Compound	Method	Remark	Result
Ti–Pb–O glass (23.4 at.% Ti, 14.9 at.% Pb and 61.7 at.% O)	r2SCAN+rVV10	a learned potential made the glass	mean Born effective charge of oxygen -2.64 e; mean Born effective charge of lead 3.29 e; mean Born effective charge of titanium 4.87 e
SbTeSeS glass (atomic ratio Sb:Te:Se:S = 39:14:28:19)	r2SCAN+rVV10	a learned potential made the glass	mean Born effective charge of sulfur -2.51 e; mean Born effective charge of antimony 3.44 e; mean Born effective charge of selenium -2.32 e; mean Born effective charge of tellurium -1.84 e
InTeSe glass (atomic ratio In:Te:Se = 18:70:12)	r2SCAN+rVV10	a learned potential made the glass	mean Born effective charge of indium 3.09 e; mean Born effective charge of selenium -2.37 e; mean Born effective charge of tellurium -0.39 e
GaGeSe glass (atomic ratio Ga:Ge:Se = 5:25:70)	r2SCAN+rVV10	a learned potential made the glass	mean Born effective charge of gallium 2.29 e; mean Born effective charge of germanium 2.38 e; mean Born effective charge of selenium -1.00 e
Si–La–Ti–O glass (19.9 at.% Si, 12.8 at.% La, 2.8 at.% Ti and 64.5 at.% O)	r2SCAN+rVV10	a learned potential made the glass	mean Born effective charge of lanthanum 4.03 e; mean Born effective charge of oxygen -1.97 e; mean Born effective charge of silicon 3.27 e; mean Born effective charge of titanium 3.95 e
Sn–Ga–In–Zn–O glass (15.9 at.% Sn, 11 at.% Ga, 5.7 at.% In, 5.3 at.% Zn and 62.1 at.% O)	r2SCAN+rVV10	a learned potential made the glass	mean Born effective charge of gallium 3.04 e; mean Born effective charge of indium 3.36 e; mean Born effective charge of oxygen -2.07 e; mean Born effective charge of tin 4.05 e; mean Born effective charge of zinc 2.18 e
GeTeSe glass (atomic ratio Ge:Te:Se = 34:35:31)	r2SCAN+rVV10	a learned potential made the glass	mean Born effective charge of germanium 2.24 e; mean Born effective charge of selenium -1.69 e; mean Born effective charge of tellurium -0.70 e
amorphous Sb50As19S31	r2SCAN+rVV10	a learned potential made the glass	mean Born effective charge of arsenic -0.64 e; mean Born effective charge of sulfur -2.68 e; mean Born effective charge of antimony 1.85 e
Si–Mg–O–N glass (29.6 at.% Si, 7 at.% Mg, 57.7 at.% O and 5.7 at.% N)	r2SCAN+rVV10	a learned potential made the glass	mean Born effective charge of magnesium 2.05 e; mean Born effective charge of nitrogen -1.98 e; mean Born effective charge of oxygen -1.70 e; mean Born effective charge of silicon 3.21 e
Ga–Si–W–In–O glass (14.2 at.% Ga, 10.2 at.% Si, 6.8 at.% W, 2.7 at.% In and 66.1 at.% O)	r2SCAN+rVV10	a learned potential made the glass; the cells have voids	mean Born effective charge of gallium 3.00 e; mean Born effective charge of indium 3.28 e; mean Born effective charge of oxygen -1.76 e; mean Born effective charge of silicon 3.34 e; mean Born effective charge of tungsten 4.63 e
Zn–W–Ga–O glass (28.6 at.% Zn, 7.1 at.% W, 5.8 at.% Ga and 58.5 at.% O)	r2SCAN+rVV10	a learned potential made the glass	mean Born effective charge of gallium 2.91 e; mean Born effective charge of oxygen -1.97 e; mean Born effective charge of tungsten 5.09 e; mean Born effective charge of zinc 2.19 e
Al–La–O glass (26.8 at.% Al, 13.2 at.% La and 60 at.% O)	r2SCAN+rVV10	a learned potential made the glass	mean Born effective charge of aluminum 2.69 e; mean Born effective charge of lanthanum 3.96 e; mean Born effective charge of oxygen -2.07 e
amorphous Ta44Zr33Al23 oxide	r2SCAN+rVV10	a learned potential made the glass	mean Born effective charge of aluminum 3.14 e; mean Born effective charge of oxygen -2.37 e; mean Born effective charge of tantalum 5.83 e; mean Born effective charge of zirconium 5.18 e
Al–B–Si–O glass (20.9 at.% Al, 15.8 at.% B, 2.8 at.% Si and 60.6 at.% O)	r2SCAN+rVV10	a learned potential made the glass	mean Born effective charge of aluminum 2.76 e; mean Born effective charge of boron 2.20 e; mean Born effective charge of oxygen -1.66 e; mean Born effective charge of silicon 3.19 e